DFT results

Be(NH3)2Cl2 (space group P21/c) was studied in r²SCAN+rVV10, where its unit cell volume (Z = 4) equals 488.0 Å³.
Within r²SCAN, Pb2SSe (space group P4mm) is found to have a volume of the conventional unit cell of 112.9 Å³ and a number of formula units Z of 1.
A15 Ta3Sb was studied in LAK, where its unit cell volume equals 152.0 Å³ and its number of atoms in the cell equals 8.
Within optB88-vdW, ZrVSi2 (space group Pmmm) is found to have a unit cell volume of 63.54 Å³, a number of atoms in the cell of 4 and a volume per atom of 15.88 Å³.
Ti3RuCN3 (space group P4mm) was studied in HISS, where its volume of the unit cell equals 76.09 Å³ and its number of formula units Z equals 1.
Within MACE-MPA-0 (machine-learned potential), ErTlTe2 (space group R-3m) is found to have a unit-cell volume (hexagonal axes, Z = 3) of 418.0 Å³.
Within GGA-PBE, Hf2TaC3 (space group P-3m1) is found to have a unit cell volume (6 atoms) of 72.29 Å³.
V2Se (space group P4/nmm) was studied in DFT-LDA, where its volume of the conventional unit cell equals 90.36 Å³ and its number of formula units Z equals 2.